According to r2SCAN+rVV10 with HSE06 band edges, O on Ge's site in Sr3GeO [Pnma] (in the growth that favours it most) (remark: further charges may be stable) has a defect formation energy ΔH_D,q (q = +2, E_F = E_V) of 1.94 eV, a defect formation energy ΔH_D,q (q = +1, E_F = E_V) of 1.63 eV and a defect formation energy ΔH_D,q (q = 0, E_F = E_V) of 1.95 eV. According to r2SCAN+rVV10 with HSE06 band edges, a missing Cs atom (v_{Cs}) in anti-CdCl2-type cesium oxide [R-3m, rhombohedral] (at the chemical potential limit most favorable to the defect) has a defect formation energy ΔH_D,q (q = +1, E_F = E_V) of 0.68 eV, a defect formation energy ΔH_D,q (q = 0, E_F = E_V) of 1.36 eV and a defect formation energy ΔH_D,q (q = -1, E_F = E_V) of 2.14 eV. At the r2SCAN+rVV10 with HSE06 band edges level, antisite Cd on the Hg sublattice (Cd_{Hg}) in ordered Mg0.5Hg0.25Cd0.25Se [I-42m, tetragonal] (at the chemical potential limit most favorable to the defect) shows a defect formation energy ΔH_D,q (q = +2, E_F = E_V) of 0.78 eV and a defect formation energy ΔH_D,q (q = 0, E_F = E_V) of -0.09 eV. At the r2SCAN+rVV10 with HSE06 band edges level, In on the Sn site (In_{Sn}) in SnSiSe3 [P21/c, monoclinic] (at the chemical potential limit most favorable to the defect) shows a defect formation energy ΔH_D,q (q = +1, E_F = E_V) of 0.31 eV, a defect formation energy ΔH_D,q (q = 0, E_F = E_V) of 0.88 eV and a defect formation energy ΔH_D,q (q = -1, E_F = E_V) of 1.76 eV. According to r2SCAN with HSE06 band edges, Al on the Si site (Al_{Si}) in MgSi2B12 [Pnma, orthorhombic] (Wyckoff position 4c at (0.08, 0.25, 0.87), growth conditions giving the defect its lowest formation energy) has a defect formation energy ΔH_D,q (q = +1, E_F = E_V) of 2.42 eV, a defect formation energy ΔH_D,q (q = 0, E_F = E_V) of 2.15 eV and a defect formation energy ΔH_D,q (q = -1, E_F = E_V) of 3.41 eV. At the r2SCAN+rVV10 with HSE06 band edges level, Al on Si's site in Ba13Sn8Si6As22 [I-42m] (site 8i at 0.08 0.08 0.6, in the growth that favours it most) shows a defect formation energy ΔH_D,q (q = +1, E_F = E_V) of 1.12 eV, a defect formation energy ΔH_D,q (q = 0, E_F = E_V) of 0.76 eV and a defect formation energy ΔH_D,q (q = -1, E_F = E_V) of 0.79 eV. According to r2SCAN+rVV10 with HSE06 band edges, Sm on the Cd site (Sm_{Cd}) in Cd2ZnTe2Se [Cmc21, orthorhombic] (at the chemical potential limit most favorable to the defect) has a defect formation energy ΔH_D,q (q = +1, E_F = E_V) of 0.22 eV, a defect formation energy ΔH_D,q (q = 0, E_F = E_V) of 1.96 eV and a defect formation energy ΔH_D,q (q = -1, E_F = E_V) of 4.21 eV. According to r2SCAN with HSE06 band edges, Li on the Mg site (Li_{Mg}) in tetragonal magnesium orthotitanate (Wyckoff position 4c at (0.25, 0.25, 0.38), growth conditions giving the defect its lowest formation energy) has a defect formation energy ΔH_D,q (q = 0, E_F = E_V) of 2.01 eV and a defect formation energy ΔH_D,q (q = -1, E_F = E_V) of 3.08 eV. According to r2SCAN with HSE06 band edges, Cl on the S site (Cl_{S}) in scandium(III) sulfide [Fddd, orthorhombic] (16e (0.37, 0.12, 0.12), under optimal growth conditions for forming this defect) (remark: further charges may be stable) has a defect formation energy ΔH_D,q (q = +1, E_F = E_V) of -1.49 eV and a defect formation energy ΔH_D,q (q = 0, E_F = E_V) of 0.49 eV. At the r2SCAN with HSE06 band edges level, Cr on the Sn site (Cr_{Sn}) in AgSnO(PO4) [C2/c, monoclinic] (at the chemical potentials of the host's decomposition phases) (remark: further charges may be stable) shows a defect formation energy ΔH_D,q (q = 0, E_F = E_V) of 0.45 eV and a defect formation energy ΔH_D,q (q = -1, E_F = E_V) of 1.99 eV. At the r2SCAN with HSE06 band edges level, N on the O site (N_{O}) in CaAl2SiO6 [Cc, monoclinic] (4a site at x = 0.4, y = 0.09, z = 0.63, growth conditions giving the lowest defect formation energy) (remark: further charges may be stable) shows a defect formation energy ΔH_D,q (q = 0, E_F = E_V) of 2.35 eV and a defect formation energy ΔH_D,q (q = -1, E_F = E_V) of 4.56 eV. At the r2SCAN with HSE06 band edges level, a missing Ge atom (v_{Ge}) in copper germanium selenide [Cc, monoclinic] (at the chemical potential limit most favorable to the defect) (remark: further charges may be stable) shows a defect formation energy ΔH_D,q (q = -2, E_F = E_V) of 2.97 eV.